WC gives ScSbSe₃ (space group No. 11) an average electron effective mass of 0.59 mₑ. r²SCAN+U+rVV10 predicts that V₂AtCl₅ (space group No. 6) has an average electron effective mass of 10.00 mₑ.